[r2SCAN meta-GGA] YCuMo2O8 (space group P1): elastic constant (C44) = 57.0 GPa, elastic constant (C55) = 53.9 GPa, elastic constant (C66) = 55.7 GPa, elastic constant (C14) = 13.0 GPa, elastic constant (C15) = 19.7 GPa, elastic constant (C16) = -8.1 GPa
[r2SCAN meta-GGA] Sr4Pd2Ga3 (space group C2/m): width of hyperbolic range = 0.00 eV, mean interband ε2 from 800 to 2500 nm = 36